Simulation summary

Crystal & Space group & Theory & Result \\
\hline
magnesium titanium oxide (MgTi8O16) & P1 & HSE06 & calculated direct gap E_g^dir 1.17 eV \\
scandium palladium antimonide (ScPd8Sb2) & Immm & r2SCAN & interband imaginary permittivity ε″ at 3 eV 12; interband imaginary permittivity ε″ at 5 eV 7.2 \\
Fm-3m Al(100) on Pnma MoGe2(100) & - & r²SCAN+rVV10 & interfacial work of separation 2.30 J/m^2; shortest nearest-neighbor distance across the interface 2.40 angstrom; work function of Al minus that of MoGe2 -0.574 eV \\
Sc-Rh-Al compound Sc6RhAl5 & Cmmm & r2SCAN & real part of the relative permittivity at 633 nm -0.21; imaginary part of the dielectric function at 633 nm 24 \\